orthorhombic Sc₄TaN₅ (space group No. 71) was studied in r²SCAN, where its unit cell volume equals 221.4 Å³ and its number of atoms in the cell equals 20.

rhombohedral Hg₂Zn₃Se₄Te (space group No. 160) was studied in r²SCAN, where its unit-cell volume (hexagonal axes, 30 atoms) equals 796.5 Å³.

NaAgPtF6 (space group P312) was studied in DFT-LDA, where its volume of the unit cell equals 122.2 Å³ and its number of formula units Z equals 1.

monoclinic NiPS₃ (space group No. 12) was studied in PBE+D3(BJ) (remark: not the ground state), where its volume of the conventional unit cell (20 atoms) equals 353.8 Å³.

Within GGA-PBEsol, cubic Co₂₁B₆Sn₂ (space group No. 225) is found to have a unit cell volume of 1141 Å³, a number of atoms in the cell of 116 and a volume per atom of 9.835 Å³.

Within r2SCAN+D3(BJ), monoclinic ZrVSnSe₆ (space group No. 8) is found to have a unit cell volume of 433.0 Å³ and a number of formula units Z of 2.

rhombohedral In₂Au₃Sb₅ (space group No. 160) was studied in GGA-PBEsol (remark: doubtful), where its volume of the unit cell (hexagonal axes, Z = 3) equals 920.3 Å³.

monoclinic Cs₈Mg₃Zn₉Te₁₆ (space group No. 3) was studied in r²SCAN, where its conventional cell volume equals 1292 Å³, its number of formula units Z equals 1 and its volume per atom equals 35.89 Å³.

tetragonal InThMo₂N₅ (space group No. 123) was studied in r²SCAN, where its unit cell volume (9 atoms) equals 123.8 Å³.

SrScP (space group P4/nmm) was studied in r²SCAN, where its unit-cell volume (6 atoms) equals 171.9 Å³.

Within PET-OMat-S (machine-learned potential), Al8P7Sb (space group Cm) is found to have a unit cell volume of 699.5 Å³ and a number of formula units Z of 2.

Within r²SCAN, cubic KTl (space group No. 227) is found to have a cell volume (Z = 8) of 527.8 Å³ and a volume per atom of 32.99 Å³.

YInSe2 (space group R-3m) was studied in r2SCAN+rVV10, where its volume of the unit cell (hexagonal axes, 12 atoms) equals 337.1 Å³.

Within GGA-PBEsol, WS3 (space group Im-3) is found to have a unit-cell volume of 584.9 Å³, a number of formula units Z of 8 and a volume per atom of 18.28 Å³.

Within r²SCAN, orthorhombic Zr₂CuGe₄ (space group No. 38) is found to have a cell volume of 245.3 Å³ and a number of formula units Z of 2.

Within SCAN+rVV10, Ta2Cr3C2N3 (space group P3m1) is found to have a unit cell volume (10 atoms) of 92.51 Å³.

tetragonal CsAgTe₂ (space group No. 129) was studied in r²SCAN, where its cell volume equals 290.8 Å³ and its number of formula units Z equals 2.

orthorhombic Ba₃In₂Ge₂ (space group No. 71) was studied in PET-MAD-S 1.6 (machine-learned potential), where its unit-cell volume equals 479.6 Å³, its number of formula units Z equals 2 and its volume per atom equals 34.25 Å³.

Within r2SCAN+rVV10, Rb3U3VS8 (space group R-3m) is found to have a volume of the unit cell (hexagonal axes) of 1264 Å³ and a number of atoms in the cell of 45.

Within GGA-PBE, hexagonal ordered W₀.₅Mo₀.₅N (space group No. 187) is found to have a conventional cell volume (16 atoms) of 162.9 Å³ and a volume per atom of 10.18 Å³.

hexagonal CsLaS₂ (space group No. 194) was studied in r²SCAN, where its unit cell volume (8 atoms) equals 262.6 Å³.

Within GGA-PBE, orthorhombic MgOsB₄ (space group No. 65) is found to have a unit-cell volume of 229.9 Å³ and a number of formula units Z of 4.

Within r²SCAN, rhombohedral Sm₂Fe₄Co₁₃ (space group No. 160) is found to have a unit cell volume (hexagonal axes) of 744.4 Å³ and a number of formula units Z of 3.

Within PBE+D3(BJ), monoclinic NbMoW₂S₃Se₅ (space group No. 6) is found to have a cell volume V of 230.4 Å³ and a number of atoms in the cell of 12.